DFT results

| crystal | symmetry | case | functional | result |
|---|---|---|---|---|
| Cu3AgNb4O12 | P1 | at 7.5 GPa | DFT-PBEsol | mean atomic volume 10.7 Å^3/atom |
| GaAl3 | P63/mmc | spin-orbit: if heavy | linear response in r²SCAN | electron-phonon coupling strength 0.54 |
| Sr3BSbO3 | P6_3/mmc, #194 | - | DFT-r2SCAN | lattice parameter a 5.345 Å; length of lattice vector c 13.67 Å; ρ 4.354 g/cm^3; mean NN distance 2.091 Å |
| ScPd3B | Pm-3m, #221 | on the lattice of LaPd3B | PBEsol+SOC | electronic DOS in a window of about ±0.2 eV centered on the Fermi energy 0.764 states/eV per atom |
| Ti2C | P-3m1 | - | DFT-HSE06 | electronic DOS in a window of about ±0.4 eV centered on the Fermi energy 0.503 states/eV per atom; maximum zone-centre vibrational frequency of the computational cell 681.4 cm⁻¹ |
| Cd2Mg4SOTe4 | C2, #5 | - | SevenNet-0+D3(BJ) (machine-learned potential) | wavenumber of the lowest-lying optical phonon at the Brillouin zone centre (negative if imaginary) 29.99 cm⁻¹ |
| Ca3TaO4 | P2/c, #13 | - | HISS | electronic DOS in a window of about ±0.4 eV centered on the Fermi energy 0.087 states/eV per atom |
| SrSn4 | Cmcm, #63 | - | DFT-r2SCAN | dν/dP of the highest-wavenumber mode 3.5 cm-1/GPa; γ_i of the highest-frequency mode 1.00; min. Grüneisen γ (modes ≥ 50 cm-1) 0.7; bulk modulus (K) 44 GPa |